r2SCAN meta-GGA gives Ba2LaMg in P4mm a site moments (La) of 0.20 μB and a site moments (Mg) of -0.08 μB.
r2SCAN+rVV10 gives cubic potassium hexachlorotellurate(IV) a mean Bader basin volume (K) of 23.0 Å³, a mean Bader basin volume (Te) of 16.5 Å³ and a mean Bader basin volume (Cl) of 31.7 Å³.
r2SCAN meta-GGA gives ZrMnAs$_2$ in P4/nmm a field gradient Vzz (Zr) of -3.16 ×10²¹ V/m², a field gradient's asymmetry (Zr) of 0.00, a quadrupole coupling size (Zr) of 13.5 MHz, a highest NQR line (Zr) of 4.04 MHz, a field gradient Vzz (Mn) of 4.23 ×10²¹ V/m² and a field gradient's asymmetry (Mn) of 0.00.
r2SCAN meta-GGA gives a random solid solution of W$_{0.25}$V$_{0.75}$ in Im$\bar{3}$m a formation energy of -0.04 eV per atom.
GGA-PBEsol gives As incorporated on the O sublattice (AsO) in Rb$_3$WO$_3$F$_3$ in R3 (sublattice concentration 1/9) a theoretical widest gap near the Fermi level of 1.359 eV and a theoretical gap between filled and empty levels of 0.285 eV.
r2SCAN+rVV10 gives RbTeS$_3$ in P$\bar{1}$ an elastic constant (C44) of 9.2 GPa, an elastic constant (C55) of 8.5 GPa, an elastic constant (C66) of 8.7 GPa, an elastic constant (C14) of -0.2 GPa, an elastic constant (C15) of 2.0 GPa and an elastic constant (C16) of -2.4 GPa.
r2SCAN+rVV10 gives Ca$_3$BiAs in Pmmn an electron mass (along a) of 0.37 m_e, an electron mass (along c) of 0.48 m_e and an electron mass (along b) of 1.1 m_e.
HSE06 hybrid DFT gives a chalcopyrite copper aluminium diselenide(102) slab (top layer CuAlSe$_2$, then CuAlSe$_2$, from the bulk band edges) a surface electron affinity of 3.72 eV.
r2SCAN meta-GGA gives Ba2SiO2S2 in P21/m a hole mass (along b) of 0.55 m_e, a hole mass (at 9° from c) of 6.2 m_e and a hole mass (at 9° from the normal to the bc plane) of 11 m_e.
r2SCAN+rVV10 predicts that the orthorhombic NiGe(001)/tetragonal Ag$_2$ZnSnS$_4$(001) interface (remark: this method failed a lab check: work of separation) has a work of separation of 1.04 J/m².
r2SCAN+rVV10 predicts that Cs2MnSnTe4 in Fddd has a mean spins with what they induce (Mn) of 5 μB.
r2SCAN meta-GGA gives ErCuPb in P6$_3$mc a states at Fermi level with spin-orbit coupling of 0.12 per eV per atom.